Computed values

Crystal & Space group & System & Theory & Result \\
\hline
B2 rhodium aluminide & - & (110) facet, top layer RhAl, then RhAl & r²SCAN & displacement of surface rhodium atoms away from the middle of the slab -0.09 Å; displacement of surface aluminum atoms away from the middle of the slab 0.07 Å \\
orthorhombic Y3SbTe2 & No. 71 & (010) facet, top layer Y3SbTe2, then Y3SbTe2 & r²SCAN+rVV10 & displacement of surface yttrium atoms away from the middle of the slab -0.20 Å; displacement of surface antimony atoms away from the middle of the slab 0.19 Å; displacement of surface tellurium atoms away from the middle of the slab 0.28 Å \\
monoclinic Ta3As & No. 15 & (20-1) facet, top layer Ta, then As & r²SCAN & displacement of surface tantalum atoms away from the middle of the slab -0.45 Å \\
WC-type zirconium monotelluride & - & (0001) facet, top layer half a layer of Te, then Zr & r²SCAN & displacement of surface tellurium atoms away from the middle of the slab 0.00 Å \\
rhombohedral Y6TeO12 & No. 148 & (11-20) facet, top layer Y, then O & r²SCAN & displacement of surface yttrium atoms away from the middle of the slab -0.25 Å \\
rhombohedral Ca4Ag3Bi & No. 166 & (01-18) facet, top layer Ag, then Ca & r²SCAN & displacement of surface silver atoms away from the middle of the slab -0.44 Å \\
monoclinic VNi4P16 & No. 15 & (001) facet, top layer half a layer of V, then P & r²SCAN & displacement of surface vanadium atoms away from the middle of the slab -0.32 Å \\
tetragonal ScZrAl2 & No. 123 & (110) facet, top layer ScZrAl2, then ScZrAl2 & r²SCAN & displacement of surface scandium atoms away from the middle of the slab 0.11 Å; displacement of surface zirconium atoms away from the middle of the slab 0.01 Å; displacement of surface aluminum atoms away from the middle of the slab -0.11 Å \\